First-principles data

K4LaPu3O12 (I4/mmm); DFT (r2SCAN); cell volume V (40 atoms) 648.0 Å³
Ag2MnCr2S6 (C2/m); hybrid DFT (HSE06); cell volume V 459.6 Å³; number of atoms in the cell 22
La2NiSi (R3m); hybrid DFT (HSE06) (remark: doubtful: it relaxed to a cell whose proportions differ from the given one's by over 8%); cell volume V (hexagonal axes) 339.1 Å³; number of atoms in the cell 12; volume per atom 28.26 Å³
Nb2V (I4/mmm); DFT (r2SCAN); cell volume V 100.4 Å³; number of atoms in the cell 6
CsKS (F-43m); RPBE; cell volume V (12 atoms) 522.1 Å³; volume per atom 43.51 Å³
V3Ru2Fe2 (R-3m); DFT (r2SCAN) (remark: doubtful); cell volume V (hexagonal axes) 272.2 Å³; number of atoms in the cell 21
Mg2AgBiO4 (Pmc21); DFT (PBEsol); cell volume V (16 atoms) 214.0 Å³
Se (P3121); PBE+D3(BJ); cell volume V (3 atoms) 73.14 Å³